First-principles data

Calculations on PtInSi (space group P4/nmm) with r²SCAN yield a volume of the conventional unit cell of 111.7 Å³ and a number of formula units Z of 2.
With PET-OMat-S (machine-learned potential), we obtain for the cobalt aluminum germanide CoAlGe (space group #129) a unit-cell volume (6 atoms) of 85.93 Å³ and a volume per atom of 14.32 Å³.